{"compound": "monoclinic Am4Cm6O19", "space_group": "Cm", "method": "DFT-r2SCAN", "Am 6d PDOS at EF (states/eV/Am atom)": 0.016, "Am 5f PDOS at EF (states/eV/Am atom)": 0.63, "Fermi-level density of states projected onto Cm 6d orbitals (eV⁻¹ per Cm atom)": 0.019, "Fermi-level density of states projected onto Cm 5f orbitals (eV⁻¹ per Cm atom)": 0.47, "O 2p PDOS at EF (states/eV/O atom)": 0.20}
{"compound": "orthorhombic Na2PtS2", "space_group": "Immm", "method": "DFT (LDA)", "remark": "doubtful: it includes the strain energy of another functional's geometry", "formation energy [eV per atom]": -0.93}
{"compound": "ilmenite-type LiAsO3", "space_group": "R-3", "system": "at 300 K", "method": "DFT-r2SCAN", "median MFP of heat-carrying phonons [nm]": 56, "median velocity of the phonons responsible for heat conduction [km/s]": 4.5, "median τ of heat-carrying phonons [ps]": 11}
{"compound": "orthorhombic Ti2RhPt5", "space_group": "Pbam", "method": "DFT-r2SCAN", "CIELAB lightness": 83, "redness (a*)": 1, "colour coordinate b*": -5, "colour coordinate C* (CIELAB)": 5}
{"compound": "orthorhombic BaFeN2", "space_group": "Cmce", "method": "DFT-r2SCAN", "total magnetic moment per atom [Bohr magnetons per atom]": 0.00}
{"compound": "interstitial H at the Pt(001)/GaN(0001) interface", "system": "sheet concentration of 1.42×10¹⁴ atoms/cm²", "method": "DFT-HSE06", "remark": "the reference site may not be converged; a lone dopant may differ; an idealized interface; the same calculation in r2SCAN failed its lab check on Si and Ge", "E_seg (relative to bulk GaN) [eV]": -2.47, "segregation energy from bulk Pt [eV]": -0.68, "energy of transfer from bulk GaN to bulk platinum [eV]": -1.79}
{"compound": "monoclinic C6HI2N3O6", "space_group": "C2", "method": "r2SCAN+rVV10", "remark": "doubtful", "average electron effective mass [m0]": 3.38}
{"compound": "hexagonal La3IrGa3Sn2", "space_group": "P-62m", "method": "DFT-r2SCAN", "elastic stiffness C11 [GPa]": 85.9, "elastic stiffness C12 [GPa]": 45.1, "elastic stiffness C13 [GPa]": 43.0, "elastic stiffness C33 [GPa]": 137, "elastic stiffness C44 [GPa]": 57.5}
{"compound": "tetragonal SrCu4As3", "space_group": "P4/mmm", "method": "DFT-r2SCAN", "formation energy [eV per atom]": -0.37}
{"compound": "orthorhombic Zr4PtC2", "space_group": "Cmcm", "method": "DFT-r2SCAN", "electric field gradient Vzz at C [×10²¹ V/m²]": 0.22}
{"compound": "tetragonal TiTaO4", "space_group": "I41md", "method": "r2SCAN+U", "Λ50 (r2SCAN+U phonon BTE, 300 K) [nm]": 52.4, "four-phonon scattering fraction for heat-carrying modes at room temperature from the Boltzmann transport equation with r2SCAN+U [%]": 8.0, "r2SCAN+U lattice thermal conductivity divided by linear CTE at room temperature [MW/m]": 2.95}
{"compound": "3R-WS2", "space_group": "R3m", "experimental value": "optical gap 2.07 eV (3R)", "method": "HSE06+D3(BJ)", "computed E_gap [eV]": 1.57}
{"compound": "ZnO", "system": "cobalt at the zinc position (Co_Zn), growth conditions giving the lowest defect formation energy", "method": "r2SCAN with HSE06 band edges", "remark": "further charges may be stable", "energy of defect formation with the Fermi level at the gap centre [eV]": 0.05}
{"compound": "orthorhombic Hf3V2In3", "space_group": "Immm", "method": "MACE-MPA-0 (machine-learned potential)", "remark": "without LO-TO splitting", "highest-frequency Γ mode without LO–TO splitting [cm⁻¹]": 201}
{"compound": "PbSn3Te4", "space_group": "Cmmm", "method": "r2SCAN with spin–orbit coupling", "remark": "The undoped crystal's own electrons and holes change the coefficient by 10 μV/K or more up to 10¹⁸ per cm³ at 300 K, up to 10¹⁹ at 600 K and up to 10²⁰ at 900 K, and the second set's often at heavier doping and lower temperature too. Those values hang on the gap, and on giving electrons and holes the same relaxation time. r2SCAN usually makes a gap too narrow. HSE06 gives these bands a gap of 0.05 eV", "conductivity-to-relaxation-time ratio (undoped, a direction, 600 K) [×10¹⁸ per Ω m s]": 3.2, "conductivity-to-relaxation-time ratio (undoped, a direction, 900 K) [×10¹⁸ per Ω m s]": 7.7, "intrinsic b-axis conductivity per unit relaxation time (σb/τ) at room temperature [×10¹⁸ per Ω m s]": 0.90, "intrinsic b-axis conductivity per unit relaxation time (σb/τ) at T = 600 K [×10¹⁸ per Ω m s]": 2.8, "intrinsic b-axis conductivity per unit relaxation time (σb/τ) at T = 900 K [×10¹⁸ per Ω m s]": 6.7}
{"compound": "cubic Ti6Fe7Al16", "space_group": "Fm-3m", "method": "DFT-r2SCAN", "shear modulus μ [GPa]": 83.9, "modulus of elasticity in tension [GPa]": 205, "Poisson coefficient": 0.22, "density [g cm⁻³]": 4.42, "modulus of hydrostatic compression [GPa]": 122, "universal anisotropy factor AU": 0.79}
{"compound": "rhombohedral Bi3InSe6", "space_group": "R3m", "method": "r2SCAN+rVV10", "remark": "without LO-TO splitting", "highest-frequency Γ mode without LO–TO splitting [cm⁻¹]": 191}
{"compound": "BaCu2Zn", "space_group": "R3m", "method": "DFT-r2SCAN", "maximum ρλ over the transport axes [×10⁻¹⁶ Ω m²]": 22.7}
{"compound": "monoclinic Tl3Ba2USe6", "space_group": "C2/m", "method": "r2SCAN+rVV10", "volume per atom [Å³/atom]": 32.8}
{"compound": "monoclinic Bi2MgPtO6", "space_group": "P21/c", "method": "DFT-HSE06", "formation energy [eV per atom]": -1.26}
{"compound": "MgHfN2", "space_group": "R-3m", "system": "at 5 GPa", "method": "DFT-r2SCAN", "lattice parameter along the a axis [angstrom]": 3.151, "length of lattice vector c [angstrom]": 15.16, "density [g cm⁻³]": 8.823, "nearest-neighbor distance averaged over all atoms [angstrom]": 2.199, "shortest Hf–neighbor distance in the first coordination shell [angstrom]": 2.182, "longest Hf–X distance (X = first-shell neighbor) [angstrom]": 2.182}
{"compound": "matlockite-type BiOCl", "method": "r2SCAN+rVV10", "remark": "without LO-TO splitting", "highest-frequency Γ mode without LO–TO splitting [cm⁻¹]": 487}
{"compound": "RbAuSeS2", "space_group": "C2/c", "system": "(110) surface, 10.9 Å film", "method": "DFT-r2SCAN", "nearest-neighbor distance averaged over all atoms [angstrom]": 2.472, "slab thickness between the outermost nuclei [angstrom]": 10.11, "shortest interatomic contact [angstrom]": 2.223}
{"compound": "orthorhombic Mg2SbO2(AsO4)", "space_group": "Cmcm", "method": "DFT-r2SCAN", "optical dielectric constant": 3.31, "ε0 − ε∞": 10.4, "refraction index": 1.82, "birefringence Δn": 0.128, "below-bandgap Fresnel reflectance": 0.085, "clamped-ion polarisability [Å³ per formula unit]": 13.5}